[r2SCAN] Si, defect pair of a lattice vacancy and Li at an interstitial site (remark: the atom fills the vacancy; the host may rearrange around v_Si(-2)): binding energy (positive if they attract) (v_Si(-2) + Li_i(+1) → v_Si–Li_i(-1)) = 1.36 eV
[r2SCAN] Ca4 Pt1 Rh1 (space group C2/c, no. 15): resistivity times mean free path along worst axis = 38.2 ×10⁻¹⁶ Ω m²